Formula; Space group; Method; Remark; Mixing energy relative to FrRbSe4 and FrRbS4 in the C2/m structure [meV/atom]
FrRbSe3S; Cm; DFT (PBEsol); doubtful: the cell and its end members may not have kept one structure; 10.71